First-principles data

[PET-OMat-S (machine-learned potential)] RhAg6Au2 (Immm): conventional cell volume = 312.6 Å³, number of atoms in the cell = 18
[r²SCAN] TiZnGe (P6_3/mmc): conventional cell volume = 91.56 Å³, number of atoms in the cell = 6
[HSEsol] Na2CdSnS4 (I-4): conventional cell volume = 418.4 Å³, number of formula units Z = 2
[r²SCAN] Mn5Ge (Cmmm): conventional cell volume = 167.2 Å³, number of formula units Z = 2
[r²SCAN] Co5Ni3B7 (Imm2): conventional cell volume = 240.6 Å³, number of formula units Z = 2
[r²SCAN] CaRuZn3 (Cmcm): conventional cell volume = 353.2 Å³, number of formula units Z = 4, volume per atom = 17.66 Å³
[PBEsol] CaMgSi2P4 (I-4): conventional cell volume = 328.5 Å³, number of formula units Z = 2, volume per atom = 20.53 Å³
[PBEsol] Ta5W4Cu (P4/mmm): conventional cell volume = 161.8 Å³, number of formula units Z = 1
[r²SCAN] Sc4YAlN6 (C2): conventional cell volume (24 atoms) = 275.9 Å³, volume per atom = 11.50 Å³
[r²SCAN] Ga3P2As (I-4m2): conventional cell volume = 252.6 Å³, number of formula units Z = 2
[r²SCAN] silicon dioxide (I4/m): conventional cell volume (60 atoms) = 1165 Å³, volume per atom = 19.42 Å³
[LDA] Nb2IrAl3 (P6_3/mmc): conventional cell volume (12 atoms) = 180.2 Å³, volume per atom = 15.02 Å³
[rVV10] C18H10Cl2P2 (P2_1/c): conventional cell volume = 759.8 Å³, number of atoms in the cell = 64, volume per atom = 11.87 Å³
[HSE06] monoclinic Cu2SiS3 (Cc): conventional cell volume (24 atoms) = 427.9 Å³
[PBEsol] BaGa2HfO6 (P4/mmm): conventional cell volume = 111.7 Å³, number of formula units Z = 1
[PET-OMat-S+D3(BJ) (machine-learned potential)] In2AlGaSe2Te2 (Pm): conventional cell volume = 236.9 Å³, number of formula units Z = 1
[PET-OMat-S (machine-learned potential)] SnHgS2 (P-4m2): conventional cell volume = 122.9 Å³, number of formula units Z = 1, volume per atom = 30.73 Å³
[LAK] BaPbHf2O6 (Pmm2): conventional cell volume (Z = 1) = 146.3 Å³
[r²SCAN] LaCu2Ag (Cmcm): conventional cell volume = 324.0 Å³, number of formula units Z = 4, volume per atom = 20.25 Å³
[r²SCAN] Zr3NiIr2InGa2 (Amm2): conventional cell volume (18 atoms) = 310.5 Å³, volume per atom = 17.25 Å³
[PBEsol] KYS2 (P-3m1): conventional cell volume (4 atoms) = 101.8 Å³
[r2SCAN+D3(BJ)] ordered In0.5Ga0.5As0.25P0.75 (C2): conventional cell volume (16 atoms) = 370.1 Å³
[rev-vdW-DF2] Ta2RuAl3 (R-3m): conventional cell volume (hexagonal axes) = 276.5 Å³, number of formula units Z = 3, volume per atom = 15.36 Å³
[r2SCANh] spinel magnesium thioaluminate: conventional cell volume (Z = 8) = 1052 Å³
[r2SCAN+rVV10] ZrOSe (P2_13): conventional cell volume (12 atoms) = 197.9 Å³
[PET-OMat-S (machine-learned potential)] BaAu2Cu3 (P6/mmm): conventional cell volume (6 atoms) = 117.8 Å³
[r²SCAN] Ga5Si (R-3m): conventional cell volume (hexagonal axes, 72 atoms) = 1528 Å³
[TM] Au2Ga (I4/mmm): conventional cell volume (Z = 2) = 99.69 Å³
[PBEsol] Ga7N3Sb3As (P1): conventional cell volume = 262.3 Å³, number of atoms in the cell = 14, volume per atom = 18.73 Å³
[r2SCANh] Na3GaGeO5 (P2_1/c): conventional cell volume (Z = 4) = 536.4 Å³
[r2SCAN+rVV10] K2NaCl3 (P-3m1): conventional cell volume (6 atoms) = 163.2 Å³
[r2SCAN+U] Fe2P2O7 (Pmn21): conventional cell volume = 359.7 Å³, number of atoms in the cell = 22